DFT results

At the HSE06 level, γ-Ca3O8P2 shows a calculated band gap E_g of 7.5 eV.

According to r²SCAN+rVV10, skutterudite Sn3Ir2Te3 (space group R-3) has a modulus of rigidity (G) of 58.9 GPa, a Young's modulus of elasticity of 147 GPa, a Poisson's ratio of 0.25, a ρ of 9.08 g/cc, a bulk modulus −V(∂P/∂V) of 97.5 GPa and a universal anisotropy of 0.24.

According to r2SCAN, monoclinic Hf2Pd5Pt5 (space group C2/m) has a D(E_F) of 0.61 per eV per atom.

At the r²SCAN+rVV10 level, monoclinic Cl4Cs2F2Hf (space group C2/m) shows a calculated direct gap E_g,dir with spin-orbit coupling included of 4.76 eV.

At the r2SCAN level, tetragonal O4RhSb (space group I41md) (remark: signs depend on the cell's orientation) shows a lattice contribution to the linear electro-optic coefficient r33 of 0.72 pm/V, a lattice contribution to the linear electro-optic coefficient r13 of -0.36 pm/V and a lattice contribution to the linear electro-optic coefficient r51 of 0.14 pm/V.

According to r2SCAN, crystalline Ru/HfO2, with 4.5 O/nm² at the interface (remark: a learned potential made the glass) has a vacuum work function of the separated metal slab of 5.715 eV and an unrelaxed W_sep of 1.773 J/m2.

According to r2SCAN, monoclinic Gd5O12Pd2 (space group C2/m) has a calculated band gap E_g of 0.0 eV.

At the r2SCAN level, monazite O4PPr (at 300 K) shows a grain-interior phonon thermal conductivity parallel to a at 100 nm grain size of 3.5 W m⁻¹ K⁻¹, an intragrain lattice thermal conductivity along b for a grain size of 100 nm of 2.6 W m⁻¹ K⁻¹ and a lattice contribution to the thermal conductivity along c within one grain of size 100 nm of 3.1 W m⁻¹ K⁻¹.

According to r²SCAN with HSE06 band edges, Cd vacancy in Mg5CdO6 (space group C2/m) (in the growth that favours it most) (remark: further charges may be stable) has a formation energy with the Fermi level at midgap of 0.51 eV.

According to r2SCAN, tetragonal Ir3La2NiP4 (space group P-4m2) has a Ni spin moment magnitude (with SOC) of 0.19 Bohr magnetons, an Ir spin moment magnitude (with SOC) of 0.03 Bohr magnetons and a net spin moment μ_S from a spin-orbit calculation of 0.26 μB per formula unit.

According to r²SCAN+rVV10, orthorhombic Br3CdTl (space group Pnma) has a ΔE_f of -1.0 eV per atom.

According to r2SCAN, hexagonal GaN5Sr6 (space group P63/mcm) has a hole Fröhlich mass of 2.4 m_e and a Frohlich mass (electron) of 0.34 m_e.

According to r²SCAN+rVV10, triclinic C4H3BrO4 (space group P-1) has a distance to the convex hull of 200 meV/atom, a cohesive energy of the solid of 4.89 eV per atom and a ρ of 2.36 g/cc.

At the r²SCAN+rVV10 level, a-Al2O3-SiO2-MgO (32.2 mol% SiO2 and 28 mol% MgO, balance Al2O3) (remark: a learned potential made the glass) shows a mass density of 2.90 g/cc.

At the r²SCAN+U level, tetragonal NbO6Ra2V (space group I4/mmm) shows a conduction-band density-of-states effective mass of 1.7 m_e, a 300 K effective density of conduction-band states N_C of 5.6e+19 cm^-3, a gap to the next-higher conduction band in the same spin channel of 0.73 eV, a valence-band hole effective mass of 6.1 m_e, a density-of-states mass m_d* for holes of 9.0 m_e and a valence band effective density of states N_v at room temperature of 6.7e+20 cm^-3.

According to r2SCAN, dilute-limit Mn incorporation in H-phase AlNTi2 (remark: it replaces Al) has a solution energy at the solubility limit of 0.25 eV, a volume change of the host lattice of 0.6 Å³ per solute atom and an impurity moment μ_imp of 3.8 Bohr magnetons.

According to r2SCAN, monoclinic La2N4ThY (space group P2/m) has a total magnetic moment per atom of 0.0 μ_B/atom.

At the r²SCAN+U+rVV10 level, BiMnF6 (space group C2/m) shows a ρ of 6.27 g/cc and a decomposition energy ΔE_d (compound minus competing phases) of 87 meV/atom.

At the r²SCAN+U level, monoclinic Ni2O7V2 (space group C2/m) shows a ΔE_f of -1.9 eV per atom.

According to r2SCAN, crystalline W3YN4 on amorphous HfSiO4 with 7 O/nm² between them (remark: a learned potential made the glass) has a vacuum work function of the separated metal slab of 3.891 eV.

At the r²SCAN + spin-orbit coupling level, tetragonal GaPt9V2 (space group P4/mmm) shows a MAE/V of 2.27 MJ/m³ and an anisotropy energy E_ani of 1.3 meV per magnetic atom.

At the a model fitted to full electron-phonon transport (PBEsol, on bands fitted to HSE06's, with spin-orbit coupling) level, zinc blende GaP shows a peak directionally averaged thermoelectric power factor for holes, predicted by a model fit to full matrix elements of 27 μW/(cm K²).

According to r2SCAN, Y4ScS7 (space group Cm) has an electric field gradient (EFG) V_zz at scandium nuclei of 0.57 ×10²¹ V/m², a η_Q(Sc) of 0.20, an absolute value of the nuclear quadrupole coupling constant of scandium of 3.01 MHz and a highest Sc NQR frequency of 0.642 MHz.

At the r²SCAN+rVV10 level, Ba3Bi4 (space group Fdd2) shows a hole effective mass along the a axis of 0.60 m_e, an effective hole mass along the crystallographic c axis of 1.2 m_e and a m*_h,b of 6.3 m_e.